Calculated properties

[B3LYP] CoSn-type RhPb: cell volume V (Z = 3) = 131.7 Å³
[HSE06] Pd5Zn (Cmmm): conventional cell volume = 176.6 Å³, number of formula units Z = 2
[r2SCAN+D3] ferruccite (NaBF4) (Cmcm): cell volume = 273.4 Å³, number of formula units Z = 4
[MACE-MPA-0 (machine-learned potential)] Fe3Cu4In (Pmmm): unit cell volume = 105.5 Å³, number of formula units Z = 1
[PBEsol] BeHg3O4 (I-42m): cell volume (Z = 2) = 223.4 Å³, volume per atom = 13.96 Å³
[HSE06] double perovskite Pb2MgTeO6 (Fm-3m): cell volume = 507.2 Å³, number of formula units Z = 4
[HSE06+D3] MoTe2 (P63/mmc): unit cell volume (Z = 2) = 137.6 Å³
[BEEF-vdW] TaCu3 (P4/mmm): unit cell volume = 55.50 Å³, number of formula units Z = 1, volume per atom = 13.88 Å³